Calculated properties

Within r2SCAN meta-GGA, FeGeSc (P4/nmm) is found to have a shear modulus of 64.9 GPa, a modulus of elasticity in tension of 162 GPa, a ν of 0.25, a ρ_calc of 5.78 g/cm3, a hydrostatic bulk modulus of 107 GPa and a universal elastic anisotropy (A_U) of 0.63. Within r2SCAN meta-GGA, the (100) surface plane of GaIn4Zn (I422) (top layer ZnGa, then 2 In and, on the other side, top layer 2 In, then 2 In) is found to have a mean E_surf of 0.49 J/m² and a directionally averaged mean tensile surface stress f of 1.4 N/m. Within r2SCAN+SOC, C2MoTi (R3m) is found to have a formation energy from the elements of -0.64 eV atom⁻¹. Within r2SCAN+rVV10, LuAg3Br6 (P2/c) (no spin) is found to have a ρ_calc of 5.89 g/cm3 and a crystal binding energy relative to isolated atoms of 3.38 eV atom⁻¹. Within r2SCAN meta-GGA, Pd3Si2Sr (C2/m) is found to have a nearest-neighbour bond length d(Pd–Si) of 2.37 Å, a shortest Si–Si bond length of 2.39 Å and a nearest-neighbour bond length d(Sr–Pd) of 3.26 Å. Within r2SCAN meta-GGA, Be2La2O5 (C2/c) is found to have a K/μ of 1.86, a v_l of 6.58 km s⁻¹, a v_t of 3.68 km s⁻¹, an average speed of sound of 4.10 km s⁻¹, a Θ_D of 542 K and a minimum lattice thermal conductivity κ_min of 1.5 W m-1 K-1. Within r2SCAN meta-GGA, Sb2TiV5 (P-4m2) is found to have a nearest-neighbour bond length d(Ti–V) of 2.48 Å, a shortest V–V bond length of 2.48 Å and a nearest-neighbour bond length d(V–Sb) of 2.76 Å. ZnZr4 (I4/m) was studied in r2SCAN meta-GGA, where its plasma frequency ω_p equals 3.23 eV, its root-mean-square Fermi velocity equals 3.09 ×10⁵ m/s, its interconnect figure of merit ρλ equals 15.9 ×10⁻¹⁶ Ω m², its smallest principal plasma frequency equals 3.18 eV, its ħω_p (max) equals 3.32 eV and its ρλ product along the best axis equals 14.3 ×10⁻¹⁶ Ω m². Within r2SCAN+rVV10, FrPaTe3 (Pm-3m) is found to have a ΔE(VB1–VB2) of 0.00 eV. Electrons in AsHgSb (R3m) was studied in r2SCAN + SOC (remark: The undoped crystal's own electrons and holes change the coefficient by 10 μV/K or more up to 10²¹ per cm³ at 300 K, up to 10²¹ at 600 K and up to 10²¹ at 900 K, and the second set's often at heavier doping and lower temperature too. Those values hang on the overlap, and on giving electrons and holes the same relaxation time. r2SCAN can close a real gap. HSE06 gives these bands no gap), where its maximum power factor per unit relaxation time (PF/τ) at 300 K equals 9.0 ×10¹⁰ W/(m K² s), its maximum power factor per unit relaxation time (PF/τ) at 600 K equals 31 ×10¹⁰ W/(m K² s) and its maximum power factor per unit relaxation time (PF/τ) at 900 K equals 54 ×10¹⁰ W/(m K² s). Within r2SCAN meta-GGA, the (0001) surface of NiRhF6 (R-3) (ending in half a plane of Ni over 3 F) is found to have an outward displacement of the outermost Ni atoms relative to the slab centre of -2.10 Å. Within r2SCAN meta-GGA, AlCoNiV (F-43m) is found to have a formation energy from the elements of -0.41 eV atom⁻¹. Within r2SCAN meta-GGA, O3SSr (P21/m) (at T = 600 K) is found to have an upper cut-off frequency enclosing 50% of the integrated spectral thermal conductivity κ(ω) for 100 nm grains of 74 1/cm and an upper cut-off frequency enclosing 90% of the integrated spectral thermal conductivity κ(ω) for 100 nm grains of 206 1/cm. Within PET-OMat-S (machine-learned potential), Cu2In4PSbTe4 (C222) is found to have a formation energy from the elements of -0.23 eV atom⁻¹. Nb2Ta4W5 (P-1) was studied in r2SCAN meta-GGA, where its tantalum 5d density of states at the Fermi energy per eV per tantalum atom equals 0.85, its niobium 4d density of states at the Fermi energy per eV per niobium atom equals 0.75 and its tungsten 5d density of states at the Fermi energy per eV per tungsten atom equals 0.55. Cu2Lu2O5 (Pna21) was studied in r2SCAN meta-GGA, where its electron effective mass along [010] equals 5.7 m_0 and its m_e*[100] equals 8.1 m_0. Ag2B2NiO6 (C2/m) was studied in r2SCAN+U, where its electron effective mass equals 2.90 m_0. Within r2SCAN meta-GGA, Co4Ga5Zn (P4/mmm) is found to have an imaginary part of the dielectric constant due to interband transitions at 3 eV of 13 and an imaginary part of the dielectric constant due to interband transitions at 5 eV of 14. Within r2SCAN meta-GGA, Fe4TiW (F-43m) is found to have an electronic DOS at the Fermi energy of 1.12 per eV per atom. C8O4S2 (Pnnm) was studied in DD-RSH-CAM, where its computed lowest direct bandgap equals 3.556 eV. Within r2SCAN+rVV10, PtSTe (C2/m) is found to have an electronic DOS at the Fermi energy of 0.19 per eV per atom. N2SeZr2 (P63/mmc) (at T = 600 K) was studied in r2SCAN meta-GGA, where its a-axis κ_ph within one 100 nm crystallite equals 7.8 W m-1 K-1, its intragrain lattice thermal conductivity along b for a grain size of 100 nm equals 7.8 W m-1 K-1 and its κ_L along c in a single 100 nm grain equals 4.5 W m-1 K-1. CoIr2 (I4/mmm) was studied in r2SCAN meta-GGA, where its average interband contribution to Im(ε) in the 800–2500 nm range equals 94. BaTi2VCo3Sb4 (R3m) was studied in r2SCAN meta-GGA, where its ρ_calc equals 7.04 g/cm3, its ΔE vs. competing phases equals 74 meV per atom, its crystal binding energy relative to isolated atoms equals 4.25 eV atom⁻¹ and its DOS at the Fermi level equals 0.12 per eV per atom. Within r2SCAN meta-GGA, Au3IrNb12 (Pmmm) is found to have a niobium 4d density of states at the Fermi energy per eV per niobium atom of 1.41, an iridium 5d density of states at the Fermi energy per eV per iridium atom of 0.42 and a gold 5d density of states at the Fermi energy per eV per gold atom of 0.31. AlNi6Zr (P4/mmm) was studied in MACE-MPA-0 (machine-learned potential), where its lowest zone-center optical phonon frequency (negative if imaginary) equals 117.9 1/cm. Within r2SCAN+rVV10, silicon-tellurium glass (50 at.% Si and 50 at.% Te) (remark: a learned potential made the glass; this method failed its lab check; its conductivities tend to be low) is found to have a 600 K thermal conductivity by the Allen-Feldman (AF) method of 0.149 W m-1 K-1. Cl8In6Mn (R-3) was studied in HSE06 hybrid DFT, where its computed band gap E_g equals 3.12 eV. Within r2SCAN+rVV10, PtAuBi6 (R-3) is found to have a plasma frequency ω_p of 4.92 eV, a root-mean-square Fermi velocity of 7.74 ×10⁵ m/s, an interconnect figure of merit ρλ of 16.8 ×10⁻¹⁶ Ω m², a smallest principal plasma frequency of 4.86 eV, a ħω_p (max) of 5.04 eV and a ρλ product along the best axis of 16.1 ×10⁻¹⁶ Ω m². Within r2SCAN meta-GGA, CMo2Si2Th (P4/mmm) is found to have a bulk modulus B of 199 GPa. Within r2SCAN meta-GGA, NbZn5Zr6 (Immm) is found to have a bare intraband plasma frequency ħω_p of 2.60 eV, a minimum principal-axis bare plasma energy ħω_p,min of 2.49 eV, a ħω of the lowest plasmon of 15.55 eV, a total solar absorptance of an opaque surface of 44 %, a luminous transmittance of a 10 nm thick film of 18 % and a spectral extent of optical hyperbolicity of 0.00 eV. CuPd8Zn2 (C2/m) was studied in r2SCAN meta-GGA, where its imaginary part of the dielectric constant due to interband transitions at 3 eV equals 11 and its imaginary part of the dielectric constant due to interband transitions at 5 eV equals 5.4.